According to r²SCAN, the (110) Heusler MnPd2Ge surface [Fm-3m, No. 225] (terminated by MnPd2Ge over MnPd2Ge) has a work function of 4.52 eV.
At the r²SCAN level, Pd10LaBa [Pmmm, No. 47] shows an elastic constant C44 of 34.4 GPa, an elastic constant C55 of 47.4 GPa and an elastic constant C66 of 52.3 GPa.
According to r²SCAN+rVV10, ScSbS3 [Pnma] has a ΔHf of -1.27 eV/atom.
According to r²SCAN, Pb3Sn5Si2 [Imm2, No. 44] (under biaxial strain of -1.5% in the (010) plane) has a calculated energy gap of 0.00 eV.
According to r²SCAN, GaPt3Pd4 [C2/m, No. 12] has a ρλ along the worst axis of 13.4 ×10⁻¹⁶ Ω m².
At the r²SCAN level, Ga6NiMg2 [C2/m, No. 12] shows a ρλ along the worst axis of 13.6 ×10⁻¹⁶ Ω m².
At the r²SCAN level, Zr4SrN6 [Cmcm, No. 63] (remark: without LO-TO splitting) shows a maximum zone-center phonon frequency (no LO-TO splitting) of 834 1/cm.
At the a learned potential, on a structure that the potential relaxed and DFT didn't level, AlB3C3 [P6_322, No. 182] shows a MLIP-relaxed volume (no DFT relaxation) of 8.74 A^3/atom, a formation energy from a machine-learning potential on its own relaxed structure without DFT relaxation of -0.042 eV/atom and an energy relative to competing phases from a machine-learning potential, on a geometry optimized with the potential but not with DFT of 107 meV/atom.
At the r²SCAN level, Re3C [P-6m2, No. 187] shows a DOS near EF (about ±0.4 eV) of 0.393 states/eV per atom and a frequency of the highest optical mode at Γ in the computed cell of 679.4 1/cm.
According to r²SCAN, a dilute Cu solute in Mo2RuB2 [Pnnm] (remark: it replaces Ru; with a chemical potential of 0.0 eV for the replaced atom) has a solution energy relative to the elemental solute of 0.66 eV.
According to r²SCAN, LaYNi2B2N2 [P4mm] has a main component Vzz of the EFG tensor at La of 1.54 ×10²¹ V/m², a La-site field-gradient asymmetry parameter of 0.00, an absolute value of the nuclear quadrupole coupling constant of lanthanum of 7.67 MHz, a highest-frequency La NQR line of 1.64 MHz, a main component Vzz of the EFG tensor at Y of -3.31 ×10²¹ V/m² and an Y-site field-gradient asymmetry parameter of 0.00.
At the r²SCAN level, CuPd6Zr [P4/mmm, No. 123] shows a ρλ along the worst axis of 14.9 ×10⁻¹⁶ Ω m².
According to r²SCAN, Ni3CoMn [Cm, No. 8] has a DOS near EF (about ±0.4 eV) of 0.933 states/eV per atom, a near-EF spin polarization of -65.33 %, a frequency of the highest optical mode at Γ in the computed cell of 399.4 1/cm and a largest atomic spin magnetic moment of 3.535 μ_B.
According to HSE06, chromium in an interstitial position in ZnTe [F-43m, No. 216] (remark: further charges may be stable) has an E_ZPL (electron capture, initial charge +2) of 2.14 eV, an E_rel (e⁻ capture at q = +2) of 0.26 eV, an average phonon energy for electron capture in charge state +2 of 17 meV, a lower limit on the Huang–Rhys factor for electron capture by a center of charge +2 of 15.2, a classical activation energy for non-radiative electron capture by a centre of charge +2 of 3.47 eV and a free-to-bound emission peak (radiative electron capture, initial q = +2) of 1.89 eV.
According to HSE03, PdV4 [Fmmm, No. 69] has a DOS near EF (about ±0.4 eV) of 0.942 states/eV per atom.
At the r²SCAN level, Ni3Zr2 [Fdd2, No. 43] shows a volume per atom of 15.0 A^3/atom.
According to HSE12, ZnNa4Sb2 [R-3m, No. 166] has a calculated Eg^dir of 1.703 eV.
According to r²SCAN+rVV10, C6H10Cl2CuN14 [P2_1/c, No. 14] has a hydrogen 1s occupation number per atom of 0.7, an occupied H 1s band center relative to the valence band maximum of -6.34 eV, a chlorine 3p occupation number per atom of 5.6 and an occupied Cl 3p band center relative to the valence band maximum of -1.95 eV.
At the r²SCAN+rVV10 with HSE06 band edges level, P63/mmc InSe(0001) on Fm-3m PbS(111) shows a valence-band offset (InSe minus PbS) of -1.16 eV.
At the r²SCAN level, MgSn [Pmmn] shows an ε″ (interband, 0.5 eV) of 56, an ε″ (interband, 0.75 eV) of 64, an ε″ (interband, 1 eV) of 43, an ε″ (interband, 1.25 eV) of 41, an ε″ (interband, 1.5 eV) of 36 and an ε″ (interband, 2 eV) of 44.
According to r²SCAN, the (0001) Ga3Ni4Sc2 surface [R-3m, No. 166] has a work function of 4.70 eV.
At the r²SCAN level, Tm9Ca4O8H4F15 [P6_3mc, No. 186] shows a G of 61 GPa and a modulus of elasticity of 156 GPa.
According to r²SCAN with spin–orbit coupling, tetragonal perovskite MnKF3 [I4/mcm, No. 140] has a magneto-crystalline anisotropy energy density K_MCA of 0.0016 MJ/m³ and a magnetocrystalline anisotropy (MCA) of 0.0007 meV per magnetic atom.
According to r²SCAN, In3Hf5 [Cmmm, No. 65] has a bulk modulus of 105 GPa.